First-principles data

Ba2MgIn3Sn4 in P-4m2, no. 115; DFT-r2SCAN; electrons per atom (filled shells, Ba 5p): 6.0; band centre from the Fermi level (filled shells, Ba 5p): -14.71 eV; electrons per atom (filled shells, In 5s): 1.2; band centre from the Fermi level (filled shells, In 5s): -6.08 eV; electrons per atom (filled shells, In 5p): 2.2; band centre from the Fermi level (filled shells, In 5p): -3.70 eV
ScPt6Sn in P4/mmm, no. 123; DFT-r2SCAN; shear modulus: 79 GPa; Young's modulus: 211 GPa
LaYGeSe in R3m, (11-20) surface, 8.4 Å film; HSE12s (remark: doubtful: the gap is so narrow that the bands may be crossed or inverted); calculated band gap: 0.06 eV
aluminium monotelluride (AlTe) in P6_3/mmc, no. 194; r²SCAN+rVV10; magnetic moment: 0.00 μB/atom
Rb2Rh2USe6 in C2/m, no. 12; r²SCAN+rVV10; volume: 27.0 Å³/atom
Mn3Pt in P-4m2, no. 115; DFT-r2SCAN; highest phonon frequency: 259 cm-1; mean phonon frequency: 165 cm-1; Debye temperature of the mean phonon frequency: 317 K; widest phonon gap: 0 cm-1; zero point energy: 30.7 meV/atom; isochoric specific heat at 298 K: 0.262 J/(g K)
Cmce Ga(001) on Cmc21 Ca3Ti2O7(100); r²SCAN+rVV10 with HSE06 band edges (remark: this method failed a lab check: a barrier's change between two metals on one substrate); electron barrier: 0.43 eV; hole barrier: 3.61 eV
Co5Pt3Ge4 in Pm, no. 6; DFT-PBEsol; formation energy: -0.23 eV/atom
KNa4Pd3F12 in Im-3; DFT-r2SCAN; Curie temperature: 20 K; mean field temperature: 29 K; Curie Weiss temperature: 29 K; magnon bandwidth: 84 meV
Cu2AsPO7 in Cm; DFT-r2SCAN; bulk over shear modulus: 2.10; longitudinal sound speed: 5.97 km/s; transverse sound speed: 3.22 km/s; mean sound speed: 3.59 km/s; Debye temperature: 473 K; minimum lattice thermal conductivity: 1.3 W/(m K)
Sc3N2 in R-3m, no. 166; rev-vdW-DF2; formation energy: -1.69 eV/atom
Mg8Pt2Au in C2/m, no. 12; DFT-r2SCAN; bulk modulus: 63 GPa
ZrTi3Sb2As2 in P3m1; DFT-r2SCAN; states at the Fermi level per eV per atom of its element (Zr 4d): 0.51; states at the Fermi level per eV per atom of its element (Ti 3d): 0.77; states at the Fermi level per eV per atom of its element (Sb 5s): 0.005; states at the Fermi level per eV per atom of its element (Sb 5p): 0.043; states at the Fermi level per eV per atom of its element (As 4s): 0.001; states at the Fermi level per eV per atom of its element (As 4p): 0.025
Ba2BiScO6 in Fm-3m; DFT-r2SCAN; shear modulus: 88.6 GPa; Young's modulus: 219 GPa; Poisson ratio: 0.24; density: 7.04 g/cm³; hydrostatic bulk modulus: 138 GPa; universal anisotropy index: 0.00
Ta2MoO6 in P-31m; r²SCAN+U; energy above hull: 143 meV/atom; density: 8.58 g/cm³; formation energy with spin-orbit coupling: -2.721 eV/atom
glassy Ag20Ge19Si11S50; r²SCAN+rVV10 (remark: a learned potential made the glass); mean Born charge (Ag): 1.08 e; mean Born charge (Ge): 2.23 e; mean Born charge (S): -1.93 e; mean Born charge (Si): 2.97 e